{"formula": "NaF", "sg": "Pm-3m", "expt.": "NaF (Fm-3m): standard entropy 12.3 cal/(mol K) (298 K)", "xc": "PBEsol, harmonic", "ratio of upper to lower edge frequency of the lowest phonon band gap (PBEsol, 1 if no gap)": 1, "ZPE (PBEsol) [meV per atom]": 36.3, "vibrational entropy at 298 K (PBEsol) [J/(mol K)]": 60.2}
{"formula": "tetragonal Pd4LaBaGe2Si2", "sg": "No. 123", "xc": "PBEsol, harmonic", "ratio of upper to lower edge frequency of the lowest phonon band gap (PBEsol, 1 if no gap)": 1.18, "ZPE (PBEsol) [meV per atom]": 27.2, "vibrational entropy at 298 K (PBEsol) [J/(mol K)]": 384}
{"formula": "rhombohedral Ga2Zr5C3", "sg": "No. 166", "case": "element: Ga", "xc": "PBEsol, harmonic", "ratio of upper to lower edge frequency of the lowest phonon band gap (PBEsol, 1 if no gap)": 1.68, "ZPE (PBEsol) [meV per atom]": 54.0, "vibrational entropy at 298 K (PBEsol) [J/(mol K)]": 246, "average Ga vibrational frequency (PBEsol) [cm-1]": 114, "PBEsol ⟨F⟩ of Ga [N/m]": 66, "Ga RMS thermal displacement per Cartesian direction at 0 K from PBEsol [Å]": 0.0516}
{"formula": "L12 Pd3Fe", "sg": "No. 221", "xc": "PBEsol, harmonic", "ratio of upper to lower edge frequency of the lowest phonon band gap (PBEsol, 1 if no gap)": 1, "ZPE (PBEsol) [meV per atom]": 28.9, "vibrational entropy at 298 K (PBEsol) [J/(mol K)]": 136.8}
{"formula": "monoclinic In2Rb2As2O", "sg": "No. 12", "case": "element: In", "xc": "PBEsol, harmonic", "ratio of upper to lower edge frequency of the lowest phonon band gap (PBEsol, 1 if no gap)": 2.53, "ZPE (PBEsol) [meV per atom]": 25.1, "vibrational entropy at 298 K (PBEsol) [J/(mol K)]": 292.6, "average In vibrational frequency (PBEsol) [cm-1]": 128, "PBEsol ⟨F⟩ of In [N/m]": 145, "In RMS thermal displacement per Cartesian direction at 0 K from PBEsol [Å]": 0.0402}
{"formula": "cubic ZrMg6S8", "sg": "No. 225", "xc": "PBEsol, harmonic", "ratio of upper to lower edge frequency of the lowest phonon band gap (PBEsol, 1 if no gap)": 1, "ZPE (PBEsol) [meV per atom]": 40.5, "vibrational entropy at 298 K (PBEsol) [J/(mol K)]": 402}